- monoclinic Pd7InBi2Sb2 in C2/m, No. 12: r2SCAN width of hyperbolic range 0.00 eV, mean interband ε2 from 800 to 2500 nm 52